DFT results

Na3Li2SbO5 in C2/m; r2SCAN meta-GGA; NN Li–O separation: 1.95 Å; NN Sb–O separation: 1.97 Å; NN Na–O separation: 2.18 Å
RuAsSe in P21/c; DFT (PBEsol); minimum optical phonon frequency ω_min at the Γ point (imaginary modes negative): 115.0 1/cm; mean κ_lat (T = 300 K): 28.31 W/(m K); mean κ_lat of the monoisotopic crystal at T = 300 K: 30.86 W/(m K)
Y7Pd40PtSn8 in I4/mmm, ISPIN = 1; r2SCAN meta-GGA; formation energy from the elements: -0.6 eV/atom
InGeTe3 in P-31m, selenium-for-tellurium substitution, in the growth environment that most promotes this defect; r2SCAN+rVV10 with HSE06 band edges; formation energy at the VBM for charge state 0: 0.07 eV
Cu2Au2Ga in Cmc21; r2SCAN meta-GGA; DOS at EF: 0.28 per eV per atom
TiCu2Al in Fm-3m, +2% biaxial strain in the (110) plane; r2SCAN meta-GGA; density of states within about 0.2 eV of the Fermi energy: 0.411 states/eV per atom; ⟨vF⟩: 5.171 10⁵ m/s; energy relative to the unstrained structure: 9.214 meV per atom; direction-averaged in-plane stress σip (positive for tension): 5.345 GPa
hafnium oxide covered by MoZn; r2SCAN with HSE06 band edges (remark: a learned potential made the glass; doubtful); p-type barrier height: 4.004 eV
Sc2IrSn in P4/mmm; r2SCAN meta-GGA; interband ε2 at 3 eV: 17; interband ε2 at 5 eV: 13
szomolnokite (FeSO4·H2O) in C2/c; BLYP; modulus of elasticity in shear (isotropic): 22.6 GPa; Young's modulus (isotropic average): 57.4 GPa; isotropic Poisson's ratio: 0.269; stiffness matrix element C11: 95.8 GPa; stiffness matrix element C12: 47.9 GPa; stiffness matrix element C13: 22.7 GPa
Al5HfN6 in C2/m; PET-OMat-S (machine-learned potential); VRH shear modulus G: 159.6 GPa; isotropic Young's modulus in the Voigt–Reuss–Hill (VRH) scheme: 386.4 GPa; Hill-averaged Poisson ratio: 0.210; aggregate compressional wave velocity VP: 8.515 km s⁻¹; shear sound speed (polycrystalline): 5.158 km s⁻¹; elastic Debye temperature θD: 811.0 K
Mo2ReSi(110) surface in P42/mmc; RPBE; ΔE_ads of undissociated N2 at the RPBE level: -0.33 eV
Sc3Pd2CuAl3 in P-62m; r2SCAN meta-GGA; shear elastic modulus: 51.8 GPa; tensile modulus: 135 GPa; ν: 0.30; D_calc: 5.31 g/cc; bulk modulus of elasticity: 113 GPa; universal anisotropic index: 1.0